Simulation summary

crystal	symmetry	functional	result
Sr(ClO4)2·4H2O	P-1, No. 2	r²SCAN+rVV10	elastic constant (C11) 44.7 GPa; elastic constant (C12) 30.0 GPa; elastic constant (C13) 14.3 GPa; elastic constant (C22) 43.3 GPa; elastic constant (C23) 18.6 GPa; elastic constant (C33) 33.3 GPa
Er4PdGa12	Im-3m	r2SCAN meta-GGA	elastic constant (C11) 168 GPa; elastic constant (C12) 50.9 GPa; elastic constant (C44) 61.4 GPa
TiRh3Ga2	Cmmm	r2SCAN meta-GGA	elastic constant (C44) 89.3 GPa; elastic constant (C55) 89.2 GPa; elastic constant (C66) 111 GPa
RhAsS4	C2/m, No. 12	r²SCAN+rVV10	elastic constant (C46) -10.8 GPa
ZnZr8	I4/mmm, No. 139	r2SCAN meta-GGA	elastic constant (C11) 143 GPa; elastic constant (C12) 59.3 GPa; elastic constant (C13) 76.8 GPa; elastic constant (C33) 109 GPa; elastic constant (C44) 49.7 GPa; elastic constant (C66) 15.9 GPa
Ba6P2NF3	C2/m, No. 12	r²SCAN+rVV10	elastic constant (C46) -6.2 GPa
MnCoSe2	P-4m2, No. 115	r²SCAN+U+rVV10 and HSE06	elastic constant (C11) 63.4 GPa; elastic constant (C12) 30.1 GPa; elastic constant (C13) 19.7 GPa; elastic constant (C33) 19.5 GPa; elastic constant (C44) 16.0 GPa; elastic constant (C66) 30.1 GPa
Ru3W	I4/mmm, No. 139	r2SCAN meta-GGA	elastic constant (C11) 486 GPa; elastic constant (C12) 264 GPa; elastic constant (C13) 244 GPa; elastic constant (C33) 511 GPa; elastic constant (C44) 229 GPa; elastic constant (C66) 258 GPa
Al2GaAuCa	I4mm, No. 107	r2SCAN meta-GGA	elastic constant (C11) 139 GPa; elastic constant (C12) 31.0 GPa; elastic constant (C13) 64.7 GPa; elastic constant (C33) 140 GPa; elastic constant (C44) 45.4 GPa; elastic constant (C66) 44.2 GPa
Zn4P6ON12	I-43m	r2SCAN meta-GGA	elastic constant (C11) 264 GPa; elastic constant (C12) 121 GPa; elastic constant (C44) 108 GPa
InMoTi2	P4/mmm, No. 123	r2SCAN meta-GGA	elastic constant (C11) 239 GPa; elastic constant (C12) 99.5 GPa; elastic constant (C13) 95.7 GPa; elastic constant (C33) 182 GPa; elastic constant (C44) 60.6 GPa; elastic constant (C66) 68.2 GPa
Ga2Cu2La	I4/mmm, No. 139	r2SCAN meta-GGA	elastic constant (C11) 166 GPa; elastic constant (C13) 72.7 GPa; elastic constant (C33) 118 GPa; elastic constant (C66) 36.0 GPa
Ir4BaSe8	C2/m, No. 12	r2SCAN meta-GGA	elastic constant (C46) 11.0 GPa
C4H10CaN2O5	P-1, No. 2	r²SCAN+rVV10	elastic constant (C44) 7.9 GPa; elastic constant (C55) 14.2 GPa; elastic constant (C66) 22.5 GPa; elastic constant (C14) 0.7 GPa; elastic constant (C15) -0.3 GPa; elastic constant (C16) 8.0 GPa
LiSO3F	C2/m	r²SCAN+rVV10	elastic constant (C46) -2.9 GPa
Cr3Zr2Si	Cmcm, No. 63	r2SCAN meta-GGA	elastic constant (C44) 60.2 GPa; elastic constant (C55) 76.2 GPa; elastic constant (C66) 62.8 GPa
RbCO2N4	C2/c	r2SCAN meta-GGA	elastic constant (C46) 3.1 GPa
Cu4MnS5	I-4	r2SCAN meta-GGA	elastic constant (C11) 97.5 GPa; elastic constant (C12) 66.4 GPa; elastic constant (C13) 74.6 GPa; elastic constant (C33) 96.2 GPa; elastic constant (C44) 26.1 GPa; elastic constant (C66) 20.3 GPa
In4ScY2La	R-3m, No. 166	r2SCAN meta-GGA	elastic constant (C11) 108 GPa; elastic constant (C12) 45.0 GPa; elastic constant (C13) 29.0 GPa; elastic constant (C33) 114 GPa; elastic constant (C44) 18.6 GPa; elastic constant (C14) -18.3 GPa
Ti2Al5NaO12	Pbam, No. 55	r2SCAN meta-GGA	elastic constant (C11) 331 GPa; elastic constant (C12) 121 GPa; elastic constant (C13) 103 GPa; elastic constant (C22) 217 GPa; elastic constant (C23) 101 GPa; elastic constant (C33) 421 GPa
Bi4Ga2In5	P-1, No. 2	r²SCAN+rVV10	elastic constant (C24) 2.6 GPa; elastic constant (C25) -0.5 GPa; elastic constant (C26) -0.1 GPa; elastic constant (C34) 0.9 GPa; elastic constant (C35) -0.5 GPa; elastic constant (C36) 0.2 GPa
Cu2LaGeSi	I4mm, No. 107	r2SCAN meta-GGA	elastic constant (C11) 196 GPa; elastic constant (C12) 48.6 GPa; elastic constant (C13) 78.4 GPa; elastic constant (C33) 163 GPa; elastic constant (C44) 80.0 GPa; elastic constant (C66) 60.0 GPa
CrGeSe3	P2_1/m, No. 11	r²SCAN+rVV10	elastic constant (C11) 139 GPa; elastic constant (C12) 31.5 GPa; elastic constant (C13) 13.3 GPa; elastic constant (C22) 125 GPa; elastic constant (C23) 15.0 GPa; elastic constant (C33) 40.3 GPa
PdAg3F7	Cm, No. 8	r2SCAN meta-GGA	elastic constant (C46) -5.3 GPa
HfRhAs	Pnma	r2SCAN meta-GGA	elastic constant (C11) 275 GPa; elastic constant (C12) 153 GPa; elastic constant (C13) 133 GPa; elastic constant (C22) 286 GPa; elastic constant (C23) 151 GPa; elastic constant (C33) 331 GPa
TiNb3Al4	Pmn21	r2SCAN meta-GGA	elastic constant (C44) 64.6 GPa; elastic constant (C55) 93.6 GPa; elastic constant (C66) 72.7 GPa
Nb2Ta4C5	C2/m, No. 12	r2SCAN meta-GGA	elastic constant (C11) 492 GPa; elastic constant (C12) 150 GPa; elastic constant (C13) 162 GPa; elastic constant (C22) 500 GPa; elastic constant (C23) 174 GPa; elastic constant (C33) 486 GPa
Y4CS3	Cmmm, No. 65	r2SCAN meta-GGA	elastic constant (C44) 56.8 GPa; elastic constant (C55) 101 GPa; elastic constant (C66) 52.4 GPa
Tl2GeTe5	P4/mbm, No. 127	r²SCAN+rVV10	elastic constant (C11) 37.6 GPa; elastic constant (C12) 20.2 GPa; elastic constant (C13) 15.3 GPa; elastic constant (C33) 65.6 GPa; elastic constant (C44) 10.2 GPa; elastic constant (C66) 15.7 GPa
α-CdSO4	-	r2SCAN meta-GGA	elastic constant (C44) 39.8 GPa; elastic constant (C55) 23.3 GPa; elastic constant (C66) 22.2 GPa
Sc6AsSe3S2	C2/m, No. 12	r2SCAN meta-GGA	elastic constant (C44) 72.3 GPa; elastic constant (C55) 72.4 GPa; elastic constant (C66) 53.7 GPa; elastic constant (C15) -25.2 GPa; elastic constant (C25) 24.9 GPa; elastic constant (C35) -0.2 GPa
R-Nb2O5	-	r2SCAN meta-GGA	elastic constant (C44) 53.1 GPa; elastic constant (C55) 53.4 GPa; elastic constant (C66) 25.4 GPa; elastic constant (C15) -0.5 GPa; elastic constant (C25) -5.5 GPa; elastic constant (C35) 4.1 GPa